DFT results

[r²SCAN+rVV10] orthorhombic TbMgRhIn3 (#51): volume of the unit cell = 256.2 Å³, number of atoms in the cell = 12, volume per atom = 21.35 Å³
[r²SCAN] cubic Sn3ZrO (#221): volume of the unit cell = 102.0 Å³, number of atoms in the cell = 5
[PET-OMat-S (machine-learned potential)] tetragonal CoNi3 (#129): volume of the unit cell = 86.24 Å³, number of formula units Z = 2
[HSE06] hexagonal ordered Ba0.25Sr0.75GaSi (#187): volume of the unit cell (12 atoms) = 296.8 Å³
[rev-vdW-DF2] orthorhombic CuZnGa2Al(NH3)Se5S (#31): volume of the unit cell (Z = 2) = 576.9 Å³
[HSE06+D3] orthorhombic KH3Se2O6 (#60): volume of the unit cell = 618.7 Å³, number of formula units Z = 4, volume per atom = 12.89 Å³
[r²SCAN] monoclinic Mg2HgN2 (#12): volume of the unit cell = 297.5 Å³, number of formula units Z = 4
[LAK] cubic YAl2 (#227): volume of the unit cell (24 atoms) = 490.4 Å³, volume per atom = 20.43 Å³
[r²SCAN] tetragonal AcOBr (#129): volume of the unit cell = 141.0 Å³, number of atoms in the cell = 6
[LDA] tetragonal YSbTe4 (#129): volume of the unit cell (12 atoms) = 336.8 Å³
[r²SCAN] cubic MnNiSn (#216): volume of the unit cell (Z = 4) = 205.1 Å³
[PBEsol] hexagonal CsCoF3 (#194): volume of the unit cell = 172.1 Å³, number of atoms in the cell = 10